Compound  Symmetry  Method  Remark  Net magnetic moment [μB per formula unit]
NdAl3C3  P63/mmc  r2SCAN  4f moments left out  0.00